compound & symmetry & theory & result \\
\hline
Cr3 S8 Sn1 & No. 166 & r2SCAN meta-GGA & maximum ρλ over the transport axes 46.8 ×10⁻¹⁶ Ω m²; degree of transport spin polarisation 28 % \\
Ge2 Ir2 Tb1 & No. 129 & r2SCAN meta-GGA & maximum ρλ over the transport axes 46.9 ×10⁻¹⁶ Ω m² \\
Al4 Cu2 Sc3 & No. 12 & r2SCAN meta-GGA & maximum ρλ over the transport axes 18.3 ×10⁻¹⁶ Ω m² \\
CrZn8 & I4/mmm & r2SCAN meta-GGA & maximum ρλ over the transport axes 12.3 ×10⁻¹⁶ Ω m²; degree of transport spin polarisation 12 % \\
Cd1 Li3 Si1 & No. 63 & r2SCAN meta-GGA & maximum ρλ over the transport axes 30.3 ×10⁻¹⁶ Ω m² \\
Ni10 Sc1 Sr1 & No. 47 & r2SCAN meta-GGA & maximum ρλ over the transport axes 15.7 ×10⁻¹⁶ Ω m²; degree of transport spin polarisation 15 % \\
Au6 Ca2 Ge1 & No. 164 & r2SCAN meta-GGA & maximum ρλ over the transport axes 22.9 ×10⁻¹⁶ Ω m² \\
Ga1 Mo1 Zr2 & No. 123 & r2SCAN meta-GGA & maximum ρλ over the transport axes 23.6 ×10⁻¹⁶ Ω m² \\